Values from experiment

Task: give the experimental result for Li2AuBi (fcc, 16 atoms per cell, F-43m, Z = 4, sample contained a second phase, X-ray diffraction).
Answer: unit cell volume 294.1 Å³, or 18.38 Å³ per atom